First-principles data

r2SCAN+D3(BJ) run on BiSbSe2Te (space group Cm, #8) finished: cell volume (20 atoms) = 598.3 Å³, volume per atom = 29.92 Å³
DFT-PBE run on BiAsO3 (space group P2_1/m, #11) finished: cell volume (10 atoms) = 154.5 Å³
DFT (r2SCAN) run on DyPt2Al (space group P6_3/mmc, #194) finished: cell volume (Z = 2) = 148.0 Å³
r2SCAN+rVV10 run on Ga5As3Te3 (space group Cm) finished: cell volume = 574.9 Å³, number of atoms in the cell = 22
DFT (r2SCAN) run on PbSnTe2 (space group Pmm2, #25) finished: cell volume (Z = 1) = 136.4 Å³
PET-OMAD-S (machine-learned potential) run on InAlO2 (space group R-3m, #166) finished: cell volume (hexagonal axes, 12 atoms) = 140.3 Å³
HISS run on RuCo3 (space group R-3m, #166) finished: cell volume (hexagonal axes, Z = 3) = 149.0 Å³
DFT (r2SCAN) run on zinc-blende BP finished: cell volume = 93.09 Å³, number of formula units Z = 4
DFT (r2SCAN) run on YScN2 (space group P4/mmm, #123) finished: cell volume (Z = 1) = 52.68 Å³
DFT (r2SCAN) run on CaZn7S5Se3 (space group P3m1, #156) finished: cell volume = 349.9 Å³, number of formula units Z = 1, volume per atom = 21.87 Å³
DFT-PBE run on Al3PSb2 (space group P3m1, #156) finished: cell volume (6 atoms) = 161.8 Å³
PBEsol+D3 run on BiAlF6 (space group R-3, #148) (remark: doubtful: it relaxed to a cell whose proportions differ from the given one's by over 8%) finished: cell volume (hexagonal axes) = 311.4 Å³, number of formula units Z = 3
DFT-PBEsol run on Mn5C2 (space group C2/c) finished: cell volume = 245.8 Å³, number of formula units Z = 4
SevenNet-0+D3(BJ) (machine-learned potential) run on K2HgCl4 (space group C2/m, #12) (remark: doubtful: it relaxed to a cell whose proportions differ from the given one's by over 8%) finished: cell volume = 393.0 Å³, number of formula units Z = 2
r2SCAN+D4 run on Bi2Sb2Te7 (space group R-3m, #166) finished: cell volume (hexagonal axes) = 1112 Å³, number of formula units Z = 3, volume per atom = 33.71 Å³
DFT (r2SCAN) run on Ca2SnMoO6 (space group P2_1/c, #14) finished: cell volume = 243.8 Å³, number of formula units Z = 2
vdW-DF3-opt1 run on PtAgCu2 (space group P2/m, #10) finished: cell volume (Z = 1) = 55.58 Å³
DFT (LDA) run on LaSi6 (space group Cmcm) finished: cell volume (28 atoms) = 504.9 Å³
DFT (r2SCAN) run on Hf4Ni3Ir (space group Pm) finished: cell volume (8 atoms) = 133.0 Å³
DFT (LDA) run on CdHgS2 (space group R-3m) finished: cell volume (hexagonal axes) = 233.1 Å³, number of formula units Z = 3
BLYP run on Hf2CN (space group R3m) finished: cell volume (hexagonal axes, Z = 3) = 189.4 Å³
vdW-DF-C09 run on 2H-WS2 (space group P6_3/mmc, #194) finished: cell volume (Z = 2) = 104.6 Å³
MACE-MPA-0 (machine-learned potential) run on Sr2HfTiO6 (space group I4/m, #87) finished: cell volume (20 atoms) = 261.7 Å³, volume per atom = 13.08 Å³
DFT (LDA) run on SiO2 (space group C222_1, #20) finished: cell volume (24 atoms) = 350.9 Å³